Computed values

At the r2SCAN with HSE06 band edges level, an O vacancy defect (v_O) in orthorhombic Mg1 O5 Te2 (Pbcn, #60) (on the 8d position, fractional coordinates 0.19, 0.21, 0.18) (remark: further charges may be stable) shows an emission FWHM at 300 K for electron capture in charge state +2 of 0.68 eV.

According to r2SCAN+rVV10 with HSE06 band edges, Tm replacing K in K<sub>3</sub>NbSe<sub>4</sub> (Pnma, no. 62) (Wyckoff 8d, x = 0.06, y = 0.55, z = 0.29) (remark: further charges may be stable) has an emission FWHM at 300 K for electron capture in charge state +2 of 0.39 eV.

According to r2SCAN with HSE06 band edges, Co on Zn's site in ZnGaAsS (R3m) (remark: further charges may be stable) has an emission bandwidth at 300 K for hole capture by a center of charge -1 of 0.24 eV.

According to r2SCAN with HSE06 band edges, the O self-interstitial (O_i) in monoclinic Ge1 O4 Sr2 (P21/c, #14) has an emission FWHM at 300 K for electron capture in charge state -1 of 0.88 eV.

At the r2SCAN with HSE06 band edges level, an In antisite on the Cu site (In_Cu) in monoclinic Cu2 In2 S3 Te1 (C2, #5) (remark: further charges may be stable) shows an emission bandwidth at 300 K for hole capture by a center of charge 0 of 0.26 eV.

According to r2SCAN with HSE06 band edges, substitutional N on the O site (N_O) in monoclinic LaTa3O9 (lanthanum tantalum oxide) (C2/m, #12) (crystallographic position 8j, x/a = 0.01, y/b = 0.24, z/c = 0.77) (remark: further charges may be stable) has an emission FWHM at 300 K for electron capture in charge state 0 of 0.68 eV.

According to r2SCAN with HSE06 band edges, a Ga vacancy defect (v_Ga) in orthorhombic Ga5 P3 Se3 (Pmm2, #25) (site 1a: 0 0 0) (remark: further charges may be stable) has an emission FWHM at 300 K for electron capture in charge state +1 of 0.39 eV.

According to r2SCAN with HSE06 band edges, a Ti antisite on the Ca site (Ti_Ca) in orthorhombic Ca2TiO4 (calcium titanium oxide) (Pnma, #62) (site 4a: 0 0 0) (remark: further charges may be stable) has an emission bandwidth at 300 K for hole capture by a center of charge +1 of 0.66 eV.

At the DFT-HSE06 level, a P vacancy defect (v_P) in cubic InAl3P4 (indium aluminum phosphide) (P-43m, #215) shows an emission bandwidth at 300 K for hole capture by a center of charge 0 of 0.37 eV.

At the r2SCAN with HSE06 band edges level, substitutional Co on the Zr site (Co_Zr) in cubic Mg6ZrO8 (magnesium zirconium oxide) (Fm-3m, #225) (remark: The perfect crystal gains by a distortion that a defect or a carrier set off in another calculation, so it is probably unstable at 0 K, and these numbers are for the undistorted form; Its formation energy is below zero at every Fermi level, so either the crystal takes up this defect in bulk, or a competing phase that would limit it isn't listed) shows an emission FWHM at 300 K for electron capture in charge state 0 of 0.64 eV.

At the r2SCAN+rVV10 with HSE06 band edges level, a Cd vacancy defect (v_Cd) in tetragonal Cd4 S2 Se1 Te1 (I-42m, #121) shows an emission bandwidth at 300 K for hole capture by a center of charge -2 of 0.25 eV.

At the r2SCAN+rVV10 with HSE06 band edges level, substitutional P on the S site (P_S) in orthorhombic SrS3 (strontium sulfide) (Aea2, #41) (site 4a: 0 0 0.46) shows an emission FWHM at 300 K for electron capture in charge state 0 of 0.38 eV.